Q: What does DFT (PBEsol) give for BaAgF6 (barium silver fluoride) in #166?
A: The unit-cell volume (hexagonal axes) is 347.7 Å³, the number of atoms in the cell is 24 and the volume per atom is 14.49 Å³.

Task: estimate the MACE-MPA-0 (machine-learned potential) result for BiGaS3 (bismuth gallium sulfide) in #11.
Answer: unit-cell volume (10 atoms) 272.6 Å³

Task: estimate the DFT (r2SCAN) result for the Fe-Ga-Al compound Fe3GaAl2 in #123.
Answer: unit-cell volume (6 atoms) 76.80 Å³ and volume per atom 12.80 Å³

Task: estimate the PET-OMat-S (machine-learned potential) result for Fe13Sn2Ge in P4/mmm.
Answer: unit-cell volume (Z = 1) 202.7 Å³

Task: estimate the DFT (PBEsol) result for Au5InF8 (gold indium fluoride) in #119.
Answer: unit-cell volume 407.9 Å³, number of formula units Z 2 and volume per atom 14.57 Å³

Task: estimate the DFT (r2SCAN) result for ScIrAs (scandium iridium arsenide) in #189.
Answer: unit-cell volume 147.7 Å³, number of formula units Z 3 and volume per atom 16.41 Å³

Task: estimate the DFT (PBEsol) result for SrCaLa2Ag2Te6 in Pm.
Answer: unit-cell volume 375.1 Å³ and number of atoms in the cell 12

Task: estimate the PET-MAD-S 1.6 (machine-learned potential) result for the Sc-Ti-Ru-Al compound Sc3Ti3Ru2Al4 in #139.
Answer: unit-cell volume 402.2 Å³ and number of atoms in the cell 24

Task: estimate the HISS+SOC result for HgCd4S3Te2 in #160.
Answer: unit-cell volume (hexagonal axes, 30 atoms) 859.8 Å³

Q: What does vdW-DF-cx give for ZrBrCl in #187?
A: The unit-cell volume (6 atoms) is 137.2 Å³.

Task: estimate the AM05 result for the Rh-Sn compound RhSn in #194.
Answer: unit-cell volume (Z = 2) 74.44 Å³ and volume per atom 18.61 Å³

Q: What does DFT (r2SCAN) give for Zr3N2 (zirconium nitride) in #167?
A: The unit-cell volume (hexagonal axes, Z = 6) is 433.8 Å³ and the volume per atom is 14.46 Å³.

Task: estimate the r2SCAN+D4 result for PdH in Fm-3m.
Answer: unit-cell volume (Z = 4) 67.36 Å³

Q: What does r2SCAN+U give for Ca2V2O7 in P-1?
A: The unit-cell volume (44 atoms) is 649.4 Å³.

Q: What does DFT (r2SCAN) give for Ba2CeYTi2N6 in Cc?
A: The unit-cell volume (48 atoms) is 805.4 Å³.

Q: What does DFT (r2SCAN) give for Li2PdS2O8 in #2?
A: The unit-cell volume (Z = 1) is 147.5 Å³.

Task: estimate the r2SCAN+D3(BJ) result for ReSSe in #6.
Answer: unit-cell volume 230.1 Å³ and number of formula units Z 4

Task: estimate the SCAN result for trigonal ZrLi2F6.
Answer: unit-cell volume (9 atoms) 97.23 Å³

Task: estimate the TPSS result for dhcp Cu.
Answer: unit-cell volume (4 atoms) 45.72 Å³ and volume per atom 11.43 Å³

Q: What does MS1 give for SnGe2SiS8 in #3?
A: The unit-cell volume is 303.8 Å³ and the number of formula units Z is 1.

Q: What does LAK give for Na2Te (sodium telluride) in #225?
A: The unit-cell volume is 385.3 Å³, the number of formula units Z is 4 and the volume per atom is 32.11 Å³.

Task: estimate the rev-vdW-DF2 result for Pb4SSe2Te in Pm.
Answer: unit-cell volume 243.2 Å³ and number of atoms in the cell 8

Task: estimate the DFT (r2SCAN) result for the Ti-In compound TiIn2 in #141.
Answer: unit-cell volume 485.3 Å³ and number of formula units Z 8

Task: estimate the HSE12s result for SrAg2Ga2 in I4/mmm.
Answer: unit-cell volume (10 atoms) 225.5 Å³ and volume per atom 22.55 Å³

Task: estimate the BEEF-vdW result for LaScSi (lanthanum scandium silicide) in #139.
Answer: unit-cell volume (Z = 4) 302.7 Å³

Task: estimate the DFT (r2SCAN) result for the La-Y-Pt-Cu compound LaY3PtCu3 in #25.
Answer: unit-cell volume (Z = 1) 180.7 Å³

Q: What does DFT (r2SCAN) give for Pt2IrO6 (platinum iridium oxide) in #136?
A: The unit-cell volume (18 atoms) is 195.1 Å³.

Task: estimate the PET-OMAD-S (machine-learned potential) result for La3GeSe2 in #12.
Answer: unit-cell volume (Z = 2) 341.3 Å³

Q: What does r2SCAN+rVV10 give for CdCu2SiTe2S2 in #5?
A: The unit-cell volume is 366.2 Å³ and the number of formula units Z is 2.

Q: What does DFT (PBEsol) give for MgHg3S2Se2 in #35?
A: The unit-cell volume is 423.7 Å³ and the number of atoms in the cell is 16.

Task: estimate the DFT (r2SCAN) result for Ag2GeSiTe4 in Fmm2.
Answer: unit-cell volume 983.4 Å³ and number of formula units Z 4

Task: estimate the r2SCAN+U result for Li2NiGaO4 (lithium nickel gallium oxide) in #10.
Answer: unit-cell volume 68.80 Å³ and number of atoms in the cell 8